Simulation summary

1. CaCdAg4 [F-43m]: LDA cell volume V (Z = 4) 453.8 Å³
2. In4N3P [P3m1]: r2SCAN-L cell volume V (Z = 1) 143.8 Å³, volume per atom 17.97 Å³